Calculated properties

Compound  Space group  Theory  Result
La6GeS5  C2/m  r2SCAN+rVV10  ε2 at 3 eV excluding the intraband (Drude) term 4.3; ε2 at 5 eV excluding the intraband (Drude) term 4.5
VP  Pnma, no. 62  DFT-r2SCAN  ε2 at 3 eV excluding the intraband (Drude) term 12; ε2 at 5 eV excluding the intraband (Drude) term 13
GaAuZr₂  P4/mmm, no. 123  DFT-r2SCAN  ε2 at 3 eV excluding the intraband (Drude) term 12; ε2 at 5 eV excluding the intraband (Drude) term 11
In₂Ag₄Ba  I4/mcm, no. 140  DFT-r2SCAN  ε2 at 0.5 eV excluding the intraband (Drude) term 52; ε2 at 0.75 eV excluding the intraband (Drude) term 27; ε2 at 1 eV excluding the intraband (Drude) term 22; ε2 at 1.25 eV excluding the intraband (Drude) term 17; ε2 at 1.5 eV excluding the intraband (Drude) term 13; ε2 at 2 eV excluding the intraband (Drude) term 14
CoMn₂Ge  P4/mmm, no. 123  DFT-r2SCAN  ε2 at 3 eV excluding the intraband (Drude) term 14; ε2 at 5 eV excluding the intraband (Drude) term 9.1
VFeSe₂  P4̄m2, no. 115  r2SCAN+rVV10  ε2 at 0.5 eV excluding the intraband (Drude) term 7.8; ε2 at 0.75 eV excluding the intraband (Drude) term 5.5; ε2 at 1 eV excluding the intraband (Drude) term 7.0; ε2 at 1.25 eV excluding the intraband (Drude) term 6.5; ε2 at 1.5 eV excluding the intraband (Drude) term 8.0; ε2 at 2 eV excluding the intraband (Drude) term 5.1
Pt₂PdY₄  R3̄m, no. 166  DFT-r2SCAN  ε2 at 3 eV excluding the intraband (Drude) term 5.8; ε2 at 5 eV excluding the intraband (Drude) term 11
Mn₄Ag₃SrO₁₂  Im3̄, no. 204  r2SCAN+U  ε2 at 0.5 eV excluding the intraband (Drude) term 18; ε2 at 0.75 eV excluding the intraband (Drude) term 16; ε2 at 1 eV excluding the intraband (Drude) term 8.9; ε2 at 1.25 eV excluding the intraband (Drude) term 4.5; ε2 at 1.5 eV excluding the intraband (Drude) term 3.9; ε2 at 2 eV excluding the intraband (Drude) term 4.4